{"formula": "Rh5Pb", "sg": "P2/m", "xc": "DFT (r2SCAN)", "unit cell volume [Å³]": 90.65, "number of formula units Z": 1, "volume per atom [Å³]": 15.11}
{"formula": "tetragonal TiIr", "xc": "WC", "unit cell volume [Å³]": 29.38, "number of atoms in the cell": 2}
{"formula": "Ga5Al3N4As4", "sg": "R3m", "xc": "DFT (r2SCAN)", "unit cell volume (hexagonal axes) [Å³]": 793.0, "number of formula units Z": 3, "volume per atom [Å³]": 16.52}
{"formula": "TiMnSn2O8", "sg": "Immm", "xc": "DFT (r2SCAN)", "unit cell volume (Z = 2) [Å³]": 263.1, "volume per atom [Å³]": 10.96}
{"formula": "YSb2O4Br", "sg": "P4/mmm", "xc": "MACE-MPA-0+D3(BJ) (machine-learned potential)", "unit cell volume (8 atoms) [Å³]": 127.1}
{"formula": "Rb13Fe17O32", "sg": "C2", "xc": "r²SCAN+U", "unit cell volume [Å³]": 2104, "number of formula units Z": 2}
{"formula": "AgBSe2", "sg": "I-42d", "xc": "PET-OMAD-S (machine-learned potential)", "unit cell volume (16 atoms) [Å³]": 297.3}
{"formula": "LaTaSi", "sg": "P4/nmm", "xc": "DFT (r2SCAN)", "unit cell volume (Z = 2) [Å³]": 139.6}